Calculated properties

rhombohedral Mg₄ZnS₅ [R3m] | vdW-DF2 | volume of the conventional unit cell (hexagonal axes): 716.4 Å³ | number of formula units Z: 3
orthorhombic ordered Mg₀.₅Cd₀.₅Se [Amm2] | WC | volume of the conventional unit cell (16 atoms): 451.5 Å³
monoclinic NaVP₂S₇ [C2] | DFT-PBE | volume of the conventional unit cell (22 atoms): 584.9 Å³ | volume per atom: 26.58 Å³
tetragonal Fe₃Co₄Si [P4/mbm] | DFT-r2SCAN | volume of the conventional unit cell: 359.4 Å³ | number of formula units Z: 4
rhombohedral NaSbSe₂ [R3m] | rSCAN | volume of the conventional unit cell (hexagonal axes): 315.0 Å³ | number of atoms in the cell: 12
NaFe4Sb12 [R3] | DFT-r2SCAN | volume of the conventional unit cell (hexagonal axes): 1308 Å³ | number of formula units Z: 3
orthorhombic FeGeP [Pmn2₁] | DFT-r2SCAN | volume of the conventional unit cell: 84.12 Å³ | number of formula units Z: 2
monoclinic Cu₂CdGeSeTe₃ [Cm] | DFT-HSE06 | volume of the conventional unit cell: 438.5 Å³ | number of formula units Z: 2 | volume per atom: 27.41 Å³
MgCd7O8 [R3m] | DFT-PBE | volume of the conventional unit cell (hexagonal axes): 781.9 Å³ | number of formula units Z: 3
monoclinic K₁₆ZnO₂(CN₂)₇ [C2/m] | r²SCAN+rVV10 | volume of the conventional unit cell: 1423 Å³ | number of formula units Z: 2 | volume per atom: 17.79 Å³
tetragonal Y₂AsPSe₈ [I-4m2] | DFT-PBEsol | volume of the conventional unit cell (24 atoms): 664.5 Å³
Cu2Al2Te3Se [C2] | HISS | volume of the conventional unit cell: 414.7 Å³ | number of atoms in the cell: 16 | volume per atom: 25.92 Å³
orthorhombic MgAl₂GeN₄ [Amm2] | DFT (LDA) | volume of the conventional unit cell (16 atoms): 174.6 Å³ | volume per atom: 10.91 Å³
monoclinic Cs₂NiO₃ [C2/c] | r²SCAN+U | volume of the conventional unit cell: 457.7 Å³ | number of formula units Z: 4 | volume per atom: 19.07 Å³
trigonal Nb₃V₄Sn₂ [P-3m1] | DFT-r2SCAN | volume of the conventional unit cell (Z = 1): 151.8 Å³
monoclinic K₂AcSbTe₄ [P2/m] | r²SCAN+SOC | volume of the conventional unit cell: 312.3 Å³ | number of atoms in the cell: 8
cubic Hf₁₆Ni₃₁CdAl₁₆ [I-43m] | DFT-PBEsol | volume of the conventional unit cell: 1768 Å³ | number of formula units Z: 2 | volume per atom: 13.81 Å³
SiAs2Te4 [R-3m] | HSE06+D3 | volume of the conventional unit cell (hexagonal axes, 21 atoms): 529.0 Å³ | volume per atom: 25.19 Å³
orthorhombic La₂BiTe [Cmme] | DFT-r2SCAN | volume of the conventional unit cell (Z = 8): 1140 Å³
HgZn2O3 [Pmn21] | r²SCAN+rVV10 | volume of the conventional unit cell (12 atoms): 151.9 Å³ | volume per atom: 12.66 Å³
tetragonal ordered Rb₀.₈K₀.₂F [I4/mmm] | r²SCAN+SOC | volume of the conventional unit cell: 434.5 Å³ | number of atoms in the cell: 20
zincblende lithium bromide | DFT (LDA) | volume of the conventional unit cell: 188.4 Å³ | number of atoms in the cell: 8
cubic Co₃Al [Fm-3m] | DFT-PBEsol | volume of the conventional unit cell (16 atoms): 175.7 Å³ | volume per atom: 10.98 Å³
hexagonal PdPtGe [P6₃mc] | DFT-r2SCAN | volume of the conventional unit cell: 95.90 Å³ | number of atoms in the cell: 6
trigonal ScHfInN [P-3m1] | DFT-PBEsol | volume of the conventional unit cell: 132.7 Å³ | number of atoms in the cell: 8
rhombohedral Tl₄CaO₃ [R3m] | r²SCAN+rVV10 | volume of the conventional unit cell (hexagonal axes, Z = 3): 486.2 Å³
TlRe3Te4Cl2 [I-4m2] | r²SCAN+rVV10 | volume of the conventional unit cell (40 atoms): 1136 Å³
cubic HgZn₃Se₄ [P-43m] | Stillinger-Weber (force field) | volume of the conventional unit cell: 191.9 Å³ | number of formula units Z: 1
rhombohedral CeThN₂ [R-3m] | r²SCAN+rVV10 | volume of the conventional unit cell (hexagonal axes): 202.1 Å³ | number of formula units Z: 3
trigonal BaSb₂O₆ (barium metaantimonate) [P-31m] | DFT (LDA) | volume of the conventional unit cell (9 atoms): 140.8 Å³
SrNi2AcO6 [Fm-3m] | DFT-r2SCAN | volume of the conventional unit cell (40 atoms): 452.4 Å³
V12AsP3 [Fm-3] | SevenNet-0 (machine-learned potential) | volume of the conventional unit cell: 820.5 Å³ | number of formula units Z: 4 | volume per atom: 12.82 Å³